Calculated properties

When Ca3YPt4 in I4/mmm is calculated with RPBE (remark: −2.25 eV on another face), the RPBE-calculated sulfur adsorption energy ΔE_S* is -1.84 eV.